DFT results

crystal; space group; system; method; remark; Al–host binding energy for a single guest atom [eV]; intercalation voltage for one added Al atom [V]
ScIrO₄; #14; aluminum at an interstitial site (Alᵢ); DFT (r2SCAN); may include the filling of a band; 5.42; 1.81